According to r2SCAN+U, K2VF5·H2O (C2/c) has a field gradient Vzz (H) of 3.20 ×10²¹ V/m², a field gradient's asymmetry (H) of 0.14, a quadrupole coupling size (H) of 0.221 MHz and a highest NQR line (H) of 0.173 MHz.
According to r²SCAN, the (100) surface of AlZrTaO6 (P42nm) (7.0 Å film) has a surface electron affinity of 4.32 eV.
At the r2SCAN+rVV10 level, orthorhombic BaCaMnTe3 (Cmcm) shows a quadrupole coupling size (Ca) of 0.161 MHz, a highest NQR line (Ca) of 0.034 MHz, a field gradient Vzz (Mn) of -2.09 ×10²¹ V/m², a field gradient's asymmetry (Mn) of 0.60, a quadrupole coupling size (Mn) of 16.7 MHz and a highest NQR line (Mn) of 4.72 MHz.
According to r²SCAN, rock-salt SrO (evaluated at temperature T = 300 K) has a lattice thermal conductivity of 13 W/(m K), an isotopically pure lattice thermal conductivity of 13 W/(m K), a lattice thermal conductivity in 100 nm grains of 6.5 W/(m K), a lattice thermal diffusivity of 6.1 mm²/s, an isochoric heat capacity of 2.17 MJ/(m³ K) and a heat capacity weighted anharmonic linewidth percent of frequency of 2.9. Measurements on it find a thermal conductivity of 10 W/(m K) (ceramic, 298 K).
At the B3PW91 level, monoclinic ordered Cd0.75Zn0.25S0.25Te0.5Se0.25 (Pm) shows an energy of mixing from Cd3ZnSTe3 and Cd3ZnSSe3 in the Amm2 structure of 19.25 meV/atom.
According to r²SCAN, NaCuO (I4/mmm) has a mean electron effective mass of 0.73 electron masses.
At the r²SCAN level, Ge4CO6 (F-43m) shows an electron mass in the lightest direction of 0.39 mₑ, an electron mass in the heaviest direction of 0.39 mₑ, an electrons' distance to the next band at their edge of 1.71 eV, an electrons' least distance to the next band, among the states near their edge of 1.66 eV, a distance from the electrons' edge to the other spin's of 0.00 eV and a hole mass in the lightest direction of 12.89 mₑ.
At the PET-MAD-S 1.6+D3(BJ) (machine-learned potential) level, rhombohedral C3H12GaN (R3m) (2 GPa) (remark: without LO-TO splitting) shows a highest zone-center phonon frequency of 3117 cm⁻¹.
According to r2SCAN+rVV10, orthorhombic BaCeAuSe2S (Cmcm) has a mean Bader basin volume (Ba) of 26.5 Å³, a mean Bader basin volume (Ce) of 20.1 Å³, a mean Bader basin volume (Au) of 23.5 Å³, a mean Bader basin volume (Se) of 32.3 Å³ and a mean Bader basin volume (S) of 25.2 Å³.
At the r2SCAN+rVV10 level, tetragonal Sr8AuSb5 (I-4) shows a volume of 34.8 Å³ per atom.
According to r2SCAN with spin–orbit coupling, fassinaite (Pb2(CO3)(S2O3)) has a valence spin splitting of 0.00 meV, a valence spin splitting coefficient α of 0.00 eV Å, a conduction spin splitting of 0.00 meV and a conduction spin splitting coefficient α of 0.00 eV Å.
According to r2SCAN+U and HSE06, tetragonal MgGaVO4 (P4122) has a highest polar longitudinal frequency of 771 cm-1.